Calculated properties

tetragonal tantalum aluminum silicide (Ta<sub>4</sub>AlSi) (I422, no. 97) / PET-MAD-S 1.6 (machine-learned potential) / conventional cell volume 197.5 Å³ / number of atoms in the cell 12
orthorhombic INO<sub>6</sub>Rb<sub>2</sub> (Pmn2<sub>1</sub>, no. 31) / r2SCAN+rVV10 / unit-cell volume (Z = 2) 339.8 Å³ / volume per atom 16.99 Å³